| crystal | symmetry | system | theory | lattice thermal conductivity in its worst direction at 300 K by the Boltzmann equation in a learned potential [W/(m K)] | mean lattice thermal conductivity with one isotope of each element at 300 K by the Boltzmann equation in a learned potential [W/(m K)] | mean width of the phonons, as a share of their frequency, at 300 K by the Boltzmann equation in a learned potential [%] |
|---|---|---|---|---|---|---|
| dolomite-type BaTi(BO3)2 | R-3 | temperature: 300 | Boltzmann equation in PET-OMat (on a structure that the potential relaxed and DFT didn't) | 1.50 | 2.40 | 4.6 |